Compound  Method  Remark  E$_{c}$ − E$_{F}$ at the interface [eV]  E$_{F}$ − E$_{v}$ at the interface [eV]
RhSn/3C-SiC(001) Schottky contact  r2SCAN with HSE06 band edges  this method failed its lab check  0.74  1.48
Im$\bar{3}$m chromium(100)/I4/m barium calcium tungstate (001) Schottky contact  r2SCAN+rVV10 with HSE06 band edges  this method failed a lab check: a barrier's change between two metals on one substrate  1.71  2.54
P6$_{3}$/m Nb$_{3}$Te$_{4}$(10$\bar{1}$0)/Pnma calcium titanate (100) Schottky contact  r2SCAN+rVV10 with HSE06 band edges  this method failed a lab check: a barrier's change between two metals on one substrate  0.26  3.66
platinum monogermanide/gallium antimonide (001) Schottky contact  r2SCAN with HSE06 band edges  this method failed a lab check: a barrier's change between two contacts on one III–V crystal; this method failed a lab check: a barrier's change between two nitrides or other such compounds on Si or Ge  0.462  0.0757
Ta$_{2}$AlC/diamond(001) Schottky contact  r2SCAN with HSE06 band edges  this method failed its lab check  3.81  1.48
Pm-3m AuZn(110) on I-42d AgInSe2(101)  r2SCAN+rVV10 with HSE06 band edges  this method failed a lab check: a barrier's change between two metals on one substrate  -0.07  0.96
MgCu$_{2}$/SiGe(110) Schottky contact  r2SCAN with HSE06 band edges  this method failed its lab check  0.68  0.35
dimolybdenum carbide/zinc sulfide (001) Schottky contact  r2SCAN with HSE06 band edges  this method failed a lab check: a barrier's change between two contacts on one III–V crystal; this method failed a lab check: a barrier's change between two nitrides or other such compounds on Si or Ge  1.14  2.22